{"formula": "amorphous Hf74Al18La8 oxide", "xc": "r2SCAN+rVV10", "remark": "a learned potential made the glass", "constant-volume specific heat (harmonic approximation, 100 K) [J/(g K)]": 0.124, "constant-volume specific heat (harmonic approximation, 150 K) [J/(g K)]": 0.185, "constant-volume specific heat (harmonic approximation, 200 K) [J/(g K)]": 0.235, "constant-volume specific heat (harmonic approximation, 250 K) [J/(g K)]": 0.272, "constant-volume specific heat (harmonic approximation, 300 K) [J/(g K)]": 0.300, "constant-volume specific heat (harmonic approximation, 400 K) [J/(g K)]": 0.336}
{"formula": "amorphous NiSi (atomic ratio Ni:Si = 66:34)", "xc": "r²SCAN", "remark": "a learned potential made the glass", "constant-volume specific heat (harmonic approximation, 500 K) [J/(g K)]": 0.494, "constant-volume specific heat (harmonic approximation, 600 K) [J/(g K)]": 0.501}
{"formula": "amorphous Hf68Zr17Al10Si5 oxynitride with 20% N", "xc": "r2SCAN+rVV10", "remark": "a learned potential made the glass", "constant-volume specific heat (harmonic approximation, 500 K) [J/(g K)]": 0.362, "constant-volume specific heat (harmonic approximation, 600 K) [J/(g K)]": 0.375}
{"formula": "amorphous Hf–La–O–N (21.6 at.% Hf, 17 at.% La, 46.6 at.% O and 14.7 at.% N)", "xc": "r2SCAN+rVV10", "remark": "a learned potential made the glass", "constant-volume specific heat (harmonic approximation, 100 K) [J/(g K)]": 0.133, "constant-volume specific heat (harmonic approximation, 150 K) [J/(g K)]": 0.188, "constant-volume specific heat (harmonic approximation, 200 K) [J/(g K)]": 0.229, "constant-volume specific heat (harmonic approximation, 250 K) [J/(g K)]": 0.258, "constant-volume specific heat (harmonic approximation, 300 K) [J/(g K)]": 0.278, "constant-volume specific heat (harmonic approximation, 400 K) [J/(g K)]": 0.304}
{"formula": "amorphous Zn–Si–W–O (19 at.% Zn, 11.2 at.% Si, 7.1 at.% W and 62.7 at.% O)", "xc": "r2SCAN+rVV10", "remark": "a learned potential made the glass", "constant-volume specific heat (harmonic approximation, 500 K) [J/(g K)]": 0.551, "constant-volume specific heat (harmonic approximation, 600 K) [J/(g K)]": 0.575}
{"formula": "amorphous Si–N–Al (36.6 at.% Si, 56.1 at.% N and 7.3 at.% Al)", "xc": "r2SCAN+rVV10", "remark": "a learned potential made the glass", "constant-volume specific heat (harmonic approximation, 500 K) [J/(g K)]": 0.959, "constant-volume specific heat (harmonic approximation, 600 K) [J/(g K)]": 1.03}
{"formula": "amorphous FeB (atomic ratio Fe:B = 87:13)", "xc": "r²SCAN", "remark": "a learned potential made the glass", "constant-volume specific heat (harmonic approximation, 100 K) [J/(g K)]": 0.236, "constant-volume specific heat (harmonic approximation, 150 K) [J/(g K)]": 0.332, "constant-volume specific heat (harmonic approximation, 200 K) [J/(g K)]": 0.386, "constant-volume specific heat (harmonic approximation, 250 K) [J/(g K)]": 0.419, "constant-volume specific heat (harmonic approximation, 300 K) [J/(g K)]": 0.440, "constant-volume specific heat (harmonic approximation, 400 K) [J/(g K)]": 0.464}
{"formula": "amorphous Ga–In–Sn–O (13.9 at.% Ga, 12.1 at.% In, 11.7 at.% Sn and 62.3 at.% O)", "xc": "r2SCAN+rVV10", "remark": "a learned potential made the glass", "constant-volume specific heat (harmonic approximation, 500 K) [J/(g K)]": 0.471, "constant-volume specific heat (harmonic approximation, 600 K) [J/(g K)]": 0.486}
{"formula": "amorphous Bi–Ga–Te–O (17.9 at.% Bi, 15.6 at.% Ga, 5.4 at.% Te and 61.1 at.% O)", "xc": "r2SCAN+rVV10", "remark": "a learned potential made the glass", "constant-volume specific heat (harmonic approximation, 100 K) [J/(g K)]": 0.155, "constant-volume specific heat (harmonic approximation, 150 K) [J/(g K)]": 0.211, "constant-volume specific heat (harmonic approximation, 200 K) [J/(g K)]": 0.252, "constant-volume specific heat (harmonic approximation, 250 K) [J/(g K)]": 0.283, "constant-volume specific heat (harmonic approximation, 300 K) [J/(g K)]": 0.305, "constant-volume specific heat (harmonic approximation, 400 K) [J/(g K)]": 0.333}
{"formula": "amorphous Ta76Ni12Si12", "xc": "r²SCAN", "remark": "a learned potential made the glass", "constant-volume specific heat (harmonic approximation, 100 K) [J/(g K)]": 0.114, "constant-volume specific heat (harmonic approximation, 150 K) [J/(g K)]": 0.138, "constant-volume specific heat (harmonic approximation, 200 K) [J/(g K)]": 0.149, "constant-volume specific heat (harmonic approximation, 250 K) [J/(g K)]": 0.155, "constant-volume specific heat (harmonic approximation, 300 K) [J/(g K)]": 0.159, "constant-volume specific heat (harmonic approximation, 400 K) [J/(g K)]": 0.163}
{"formula": "amorphous Zr–Hf–Ge–O (13.7 at.% Zr, 12.3 at.% Hf, 7.3 at.% Ge and 66.7 at.% O)", "xc": "r2SCAN+rVV10", "remark": "a learned potential made the glass", "constant-volume specific heat (harmonic approximation, 500 K) [J/(g K)]": 0.438, "constant-volume specific heat (harmonic approximation, 600 K) [J/(g K)]": 0.453}
{"formula": "amorphous Si–Mg–O–N (36.9 at.% Si, 3.6 at.% Mg, 23.8 at.% O and 35.7 at.% N)", "xc": "r2SCAN+rVV10", "remark": "a learned potential made the glass", "constant-volume specific heat (harmonic approximation, 100 K) [J/(g K)]": 0.196, "constant-volume specific heat (harmonic approximation, 150 K) [J/(g K)]": 0.351, "constant-volume specific heat (harmonic approximation, 200 K) [J/(g K)]": 0.492, "constant-volume specific heat (harmonic approximation, 250 K) [J/(g K)]": 0.613, "constant-volume specific heat (harmonic approximation, 300 K) [J/(g K)]": 0.715, "constant-volume specific heat (harmonic approximation, 400 K) [J/(g K)]": 0.868}